Computed values

YTeO<sub>3</sub>(NO<sub>3</sub>) in Cmce by r²SCAN+rVV10 -> pressure coefficient of the band gap dE_g/dP -67.2 meV/GPa, calculated ∂E<sub>g</sub>/∂(ln V) 2.39 eV, calculated slope of the minimum direct gap vs. ln(V/V<sub>0</sub>) 2.39 eV, bulk modulus under hydrostatic loading 35.6 GPa
SrCa<sub>2</sub>F<sub>6</sub> in I4/mmm by DFT (r2SCAN) -> pressure coefficient of the band gap dE_g/dP 60.2 meV/GPa, calculated ∂E<sub>g</sub>/∂(ln V) -5.05 eV, calculated slope of the minimum direct gap vs. ln(V/V<sub>0</sub>) -5.12 eV, bulk modulus under hydrostatic loading 83.8 GPa
LaAgSn<sub>2</sub>Te<sub>4</sub> in P2/m by r²SCAN+rVV10 -> pressure coefficient of the band gap dE_g/dP -73.6 meV/GPa, calculated ∂E<sub>g</sub>/∂(ln V) 3.51 eV, calculated slope of the minimum direct gap vs. ln(V/V<sub>0</sub>) 3.33 eV, bulk modulus under hydrostatic loading 47.7 GPa
ordered Mg<sub>0.5</sub>Cd<sub>0.5</sub>Se in Pmc2<sub>1</sub> by r²SCAN+rVV10 -> pressure coefficient of the band gap dE_g/dP 63.4 meV/GPa, calculated ∂E<sub>g</sub>/∂(ln V) -3.30 eV, calculated slope of the minimum direct gap vs. ln(V/V<sub>0</sub>) -3.30 eV, bulk modulus under hydrostatic loading 52.1 GPa
alpha-Li<sub>3</sub>BN<sub>2</sub> by DFT (r2SCAN) -> pressure coefficient of the band gap dE_g/dP 23.2 meV/GPa, calculated ∂E<sub>g</sub>/∂(ln V) -1.62 eV, calculated slope of the minimum direct gap vs. ln(V/V<sub>0</sub>) -0.71 eV, bulk modulus under hydrostatic loading 69.9 GPa
SrCaMnTiO6 in P4mm by r²SCAN+U -> pressure coefficient of the band gap dE_g/dP 24.5 meV/GPa, calculated ∂E<sub>g</sub>/∂(ln V) -4.50 eV, calculated slope of the minimum direct gap vs. ln(V/V<sub>0</sub>) -4.51 eV, logarithmic volume derivative of the magnetic moment 0.40, bulk modulus under hydrostatic loading 183 GPa
LiBC in P6<sub>3</sub>/mmc by DFT (r2SCAN) -> pressure coefficient of the band gap dE_g/dP -2.2 meV/GPa, calculated ∂E<sub>g</sub>/∂(ln V) 0.28 eV, calculated slope of the minimum direct gap vs. ln(V/V<sub>0</sub>) -0.60 eV, bulk modulus under hydrostatic loading 129 GPa
SrSnO<sub>3</sub> in Cmcm by DFT (r2SCAN) -> pressure coefficient of the band gap dE_g/dP 59.5 meV/GPa, calculated ∂E<sub>g</sub>/∂(ln V) -8.42 eV, calculated slope of the minimum direct gap vs. ln(V/V<sub>0</sub>) -8.54 eV, bulk modulus under hydrostatic loading 142 GPa